When Yb2ScInO (space group P4/mmm, no. 123) is calculated with WC (remark: doubtful: the average over energy may be far from the value at the Fermi level itself, and can even change the other way), the DOS near EF (about ±0.2 eV) is 2.982 states/eV per atom.
We ran r2SCAN on Pd5SnGe (space group P4/mmm, no. 123) and found that its DOS near EF (about ±0.2 eV) is 0.168 states/eV per atom.
We ran LDA on CoAsS (space group Pmn21) and found that its DOS near EF (about ±0.2 eV) is 0.103 states/eV per atom.
We ran PBEsol on Ti3Co3Ge2Si (space group P-62m, no. 189) (-3% strain applied along the [11-20] axis) and found that its DOS near EF (about ±0.2 eV) is 0.752 states/eV per atom, its largest atomic spin magnetic moment is 0.000 μ_B, its strain energy is 8.539 meV per atom and its σ_uniaxial (tensile > 0) is -7.283 GPa.
We ran r2SCAN on Sc5Sb4S (space group Immm, no. 71) (uniaxially strained by -2.4% along [010], zero transverse strain) and found that its DOS near EF (about ±0.2 eV) is 0.254 states/eV per atom, its strain energy is 8.159 meV per atom and its σ_uniaxial (tensile > 0) is -4.624 GPa.
We ran PBEsol on Ni2B (space group I4/mcm, no. 140) (+2.25% [001]/[100] shear strain) and found that its DOS near EF (about ±0.2 eV) is 0.611 states/eV per atom, its strain energy is 1.316 meV per atom and its shear stress τ is 2.201 GPa.
We ran HSE06 on Hf2CN (100) (space group P4/nmm, no. 129) (film thickness 9.7 Å) and found that its DOS near EF (about ±0.2 eV) is 0.299 states/eV per atom.
When NiAuBi3 (space group P21/m) (+4.5% shear strain between [010] and [001]) is calculated with r2SCAN, the DOS near EF (about ±0.2 eV) is 0.424 states/eV per atom, the strain energy is 1.421 meV per atom and the shear stress τ is 0.460 GPa.
We ran WC on Ti3Ga (111) (space group Pm-3m, no. 221) (film thickness 11.5 Å) and found that its DOS near EF (about ±0.2 eV) is 1.445 states/eV per atom.
We ran r2SCAN on Ba2Zn7Ge (space group P-4m2) (on the lattice of Ba2Zn7Cd) and found that its DOS near EF (about ±0.2 eV) is 0.637 states/eV per atom.
We ran LDA on ScRh4Ga3 (space group R-3m) and found that its DOS near EF (about ±0.2 eV) is 0.289 states/eV per atom.
We ran HSEsol on Sc4AsSe4 (space group C2/m, no. 12) (using the Sc4AsTe4 cell parameters) and found that its DOS near EF (about ±0.2 eV) is 0.292 states/eV per atom.
When La2Pd2Cu (space group C2/m) (on the lattice of La2Au2Cu) is calculated with HSE06, the DOS near EF (about ±0.2 eV) is 0.552 states/eV per atom.
We ran HSEsol on InGa2 (space group I4/mmm, no. 139) (uniaxially strained by +3% along [100], zero transverse strain) (remark: doubtful: the k-mesh, or the interpolation on it, may be too coarse) and found that its DOS near EF (about ±0.2 eV) is 0.315 states/eV per atom and its average electron speed at the Fermi level is 13.23 10⁵ m/s.
When WMo3 (space group Immm) is calculated with r2SCAN, the DOS near EF (about ±0.2 eV) is 0.513 states/eV per atom, the average electron speed at the Fermi level is 7.384 10⁵ m/s, the intraband plasma frequency ωp (isotropic average) is 8.002 eV and the direction-averaged resistivity scaling figure of merit (ρ0λ) is 7.040 10⁻¹⁶ Ω m².
When TiNiAl2 (space group P4/mmm) is calculated with HSE06, the DOS near EF (about ±0.2 eV) is 0.321 states/eV per atom and the average electron speed at the Fermi level is 5.652 10⁵ m/s.